First-principles data

r2SCAN meta-GGA run on Mo3Nb2Ta [P4/mmm, No. 123] finished: avg. Bader charge (Ta) = 0.55 e, avg. Bader charge (Nb) = 0.58 e, avg. Bader charge (Mo) = -0.57 e
r2SCAN meta-GGA run on NiZrAs2 [P4/nmm, No. 129] finished: avg. Bader charge (Zr) = 1.67 e, avg. Bader charge (Ni) = -0.09 e, avg. Bader charge (As) = -0.79 e
r2SCAN meta-GGA run on Pt2MgSc2 [Immm, No. 71] finished: avg. Bader charge (Sc) = 1.60 e, avg. Bader charge (Mg) = 1.51 e, avg. Bader charge (Pt) = -2.36 e
r2SCAN+rVV10 run on Ba5As2O2 [Fmmm, No. 69] finished: avg. Bader charge (Ba) = 1.35 e, avg. Bader charge (As) = -1.91 e, avg. Bader charge (O) = -1.47 e
r2SCAN meta-GGA run on SrAgSn2 [Cmcm] finished: avg. Bader charge (Sr) = 1.42 e, avg. Bader charge (Ag) = -0.59 e, avg. Bader charge (Sn) = -0.41 e
r2SCAN meta-GGA run on GaBa4O [P21/m, No. 11] finished: avg. Bader charge (Ba) = 0.91 e, avg. Bader charge (Ga) = -2.15 e, avg. Bader charge (O) = -1.49 e
r2SCAN+rVV10 run on Nb3SiTe6 [Pnma] finished: avg. Bader charge (Nb) = 1.13 e, avg. Bader charge (Si) = -0.04 e, avg. Bader charge (Te) = -0.56 e
r2SCAN+rVV10 run on YSrKCl6 [P-31c, No. 163] finished: avg. Bader charge (K) = 0.88 e, avg. Bader charge (Sr) = 1.63 e, avg. Bader charge (Y) = 2.19 e, avg. Bader charge (Cl) = -0.78 e
r2SCAN+rVV10 run on K5Rb3Br8 [R-3m, No. 166] finished: avg. Bader charge (Rb) = 0.83 e, avg. Bader charge (K) = 0.84 e, avg. Bader charge (Br) = -0.84 e
r2SCAN meta-GGA run on Cu4Y3Si2 [C2/m, No. 12] finished: avg. Bader charge (Y) = 1.73 e, avg. Bader charge (Cu) = -0.75 e, avg. Bader charge (Si) = -1.11 e
r2SCAN+U run on RbNiAsF6 [P3] finished: avg. Bader charge (Rb) = 0.93 e, avg. Bader charge (Ni) = 1.48 e, avg. Bader charge (As) = 2.05 e, avg. Bader charge (F) = -0.74 e
r2SCAN meta-GGA run on V2Ni13 [P-1] finished: avg. Bader charge (V) = 1.15 e, avg. Bader charge (Ni) = -0.18 e
r2SCAN meta-GGA run on Ba3CuAu3 [Imm2] finished: avg. Bader charge (Ba) = 1.23 e, avg. Bader charge (Cu) = -0.33 e, avg. Bader charge (Au) = -1.12 e
r2SCAN meta-GGA run on Fe3Ge [Pm-3n] finished: avg. Bader charge (Fe) = 0.18 e, avg. Bader charge (Ge) = -0.55 e
r2SCAN+rVV10 run on GdCa3Sb3 [Cc, No. 9] finished: avg. Bader charge (Ca) = 1.38 e, avg. Bader charge (Gd) = 1.57 e, avg. Bader charge (Sb) = -1.91 e
r2SCAN+rVV10 run on SbAsO4 [P21/m, No. 11] finished: avg. Bader charge (Sb) = 2.13 e, avg. Bader charge (As) = 2.85 e, avg. Bader charge (O) = -1.24 e
r2SCAN meta-GGA run on NaAlTaP3O12 [R3c, No. 161] finished: avg. Bader charge (Na) = 0.91 e, avg. Bader charge (Al) = 2.64 e, avg. Bader charge (Ta) = 3.16 e, avg. Bader charge (P) = 3.92 e, avg. Bader charge (O) = -1.54 e
r2SCAN meta-GGA run on NbFe4Ni [F-43m] finished: avg. Bader charge (Nb) = 1.13 e, avg. Bader charge (Fe) = -0.21 e, avg. Bader charge (Ni) = -0.27 e
r2SCAN meta-GGA run on SnSrN [P4/nmm, No. 129] finished: avg. Bader charge (Sr) = 1.47 e, avg. Bader charge (Sn) = 0.26 e, avg. Bader charge (N) = -1.73 e
r2SCAN+rVV10 run on Ba5Sb2OS [P4/mmm] finished: avg. Bader charge (Ba) = 1.35 e, avg. Bader charge (Sb) = -1.89 e, avg. Bader charge (O) = -1.48 e, avg. Bader charge (S) = -1.51 e
r2SCAN+rVV10 run on CsFeS2 [Immm] finished: avg. Bader charge (Cs) = 0.83 e, avg. Bader charge (Fe) = 1.10 e, avg. Bader charge (S) = -0.96 e
r2SCAN meta-GGA run on AgCu2PSe4 [I-42m] finished: avg. Bader charge (Ag) = 0.35 e, avg. Bader charge (Cu) = 0.44 e, avg. Bader charge (P) = 0.47 e, avg. Bader charge (Se) = -0.42 e
r2SCAN+rVV10 run on Sc2Br2Cl [C2/m, No. 12] finished: avg. Bader charge (Sc) = 1.10 e, avg. Bader charge (Br) = -0.71 e, avg. Bader charge (Cl) = -0.79 e
r2SCAN+rVV10 run on Bi2Eu2KRb [P4mm, No. 99] finished: avg. Bader charge (Rb) = 0.72 e, avg. Bader charge (K) = 0.76 e, avg. Bader charge (Eu) = 1.17 e, avg. Bader charge (Bi) = -1.91 e
r2SCAN+U run on CuP2O6 [C2/c, No. 15] finished: avg. Bader charge (Cu) = 1.41 e, avg. Bader charge (P) = 3.89 e, avg. Bader charge (O) = -1.53 e
r2SCAN+rVV10 run on PdH2S4O14 [P21/c, No. 14] finished: avg. Bader charge (Pd) = 1.30 e, avg. Bader charge (H) = 0.70 e, avg. Bader charge (S) = 3.99 e, avg. Bader charge (O) = -1.33 e
r2SCAN+rVV10 run on C16H12CoN2O4 [Cc, No. 9] finished: avg. Bader charge (N) = -1.35 e, avg. Bader charge (H) = 0.10 e, avg. Bader charge (Co) = 1.34 e, avg. Bader charge (C) = 0.32 e, avg. Bader charge (O) = -1.25 e
r2SCAN meta-GGA run on Zn5Ag2La [Immm, No. 71] finished: avg. Bader charge (La) = 1.54 e, avg. Bader charge (Ag) = -0.66 e, avg. Bader charge (Zn) = -0.05 e
r2SCAN+U run on FeTl2F6 [P-1, No. 2] finished: avg. Bader charge (Tl) = 1.17 e, avg. Bader charge (Fe) = 2.12 e, avg. Bader charge (F) = -0.74 e
r2SCAN+rVV10 run on H5O7InP2 [P63mc, No. 186] finished: avg. Bader charge (In) = 2.15 e, avg. Bader charge (H) = 0.18 e, avg. Bader charge (P) = 3.67 e, avg. Bader charge (O) = -1.49 e
r2SCAN meta-GGA run on Rh3Ba2 [Fdd2, No. 43] finished: avg. Bader charge (Ba) = 1.13 e, avg. Bader charge (Rh) = -0.75 e
r2SCAN+U run on Np2BaF11 [Ima2, No. 46] finished: avg. Bader charge (Ba) = 1.79 e, avg. Bader charge (Np) = 2.98 e, avg. Bader charge (F) = -0.70 e